CaYAuTe3 (space group P21/m) was studied in r2SCAN+rVV10, where its Cv(50 K) equals 77.4 J/(mol K), its Cv(100 K) equals 121.2 J/(mol K), its Cv(200 K) equals 141.6 J/(mol K), its Cv(298 K) equals 145.8 J/(mol K), its Cv(600 K) equals 148.8 J/(mol K) and its Cv(1000 K) equals 149.4 J/(mol K).